Simulation summary

compound	symmetry	case	theory	work function φ [eV]
CePtSi	I4_1md, tetragonal	(100) surface plane, 6.1 Å slab	HSE06	3.60
Sc5Pd3	P6_3/mcm, hexagonal	(0001) surface plane	r2SCAN	3.17
Sc6Ni2N	P2_1/c, monoclinic	(011) surface plane, spin polarization neglected	r2SCAN	3.72
FeCoB2	Amm2, orthorhombic	(100) surface plane, terminated by FeB over CoB	r2SCAN	4.75
Pt2AuAl	P4/mmm, tetragonal	(101) surface plane, terminated by Au over Pt	r2SCAN	5.18
WRe2C2	P63/mmc	(10-10) surface	r2SCAN	5.11
cubic Laves phase NbCr2	-	(111) surface plane, terminated by 3 Cr over Nb	r2SCAN	5.03
Zr4PdGa	I422, tetragonal	(111) surface plane	r2SCAN	3.85
delafossite PdCrO2	-	(0001) surface plane, terminated by O over Cr	r2SCAN	7.23
manganese aluminum (MnAl)	Pm-3m, cubic	(110) surface plane, 18.5 Å slab	PBEsol	4.72
HoCo3Cu2	P6/mmm, hexagonal	(10-11) surface plane, terminated by a half layer of Co over a half layer of Cu and HoCo2	r2SCAN	4.09
Sr5Bi3	P6_3/mcm, hexagonal	(10-10) surface plane, terminated by SrBi over Sr	r2SCAN+rVV10	2.75
Ti8Ta	I4/mmm	(110) surface, 12.2 Å film	HSE06	3.87
Yb2MgS4	Fd-3m	(110) surface, ending in YbMgS2 over YbS2	r2SCAN	5.85
Ti5TaC4	C2/m, monoclinic	(20-1) surface plane, terminated by Ti over 2 C	r2SCAN	3.53
MgPt2Si2	C2/m, monoclinic	(010) surface plane, 3.4 Å slab	WC	4.69